Simulation summary

According to r²SCAN, triclinic zirconium titanium niobium carbide (Zr8TiNb7C16) (P-1) has a unit cell volume of 384.6 Å³, a number of formula units Z of 1 and a volume per atom of 12.02 Å³.